* Sc3AgAu (Cmcm, No. 63): r2SCAN meta-GGA (remark: metallic, and in good metals electrons carry most of the heat) K/μ 2.42, longitudinal wave speed c_L 4.35 km/s, transverse acoustic velocity 2.25 km/s, v_m 2.52 km/s, T_D 273 K, κ_min 0.65 W/m·K
* LaInPO (R-3m, No. 166): r2SCAN meta-GGA K/μ 1.81, longitudinal wave speed c_L 5.01 km/s, transverse acoustic velocity 2.83 km/s, v_m 3.14 km/s, T_D 334 K, κ_min 0.75 W/m·K